Simulation summary

DFT-r2SCAN predicts that MoSi [P213] has a spectral reflectance R(λ) at 450 nm of 47 %, a spectral reflectance R(λ) at 550 nm of 44 %, a spectral reflectance R(λ) at 633 nm of 39 % and a spectral reflectance R(λ) at 650 nm of 39 %.
DFT-r2SCAN gives CaLa3Pt8 [R3m] a spectral reflectance R(λ) at 450 nm of 51 %, a spectral reflectance R(λ) at 550 nm of 53 %, a spectral reflectance R(λ) at 633 nm of 59 % and a spectral reflectance R(λ) at 650 nm of 60 %.
r²SCAN+rVV10 predicts that Y5CTe4 [I4] has a spectral reflectance R(λ) at 450 nm of 28 %, a spectral reflectance R(λ) at 550 nm of 23 %, a spectral reflectance R(λ) at 633 nm of 19 % and a spectral reflectance R(λ) at 650 nm of 18 %.
DFT-r2SCAN gives CaIr3P2 [C2/m] a spectral reflectance R(λ) at 450 nm of 46 %, a spectral reflectance R(λ) at 550 nm of 46 %, a spectral reflectance R(λ) at 633 nm of 48 % and a spectral reflectance R(λ) at 650 nm of 49 %.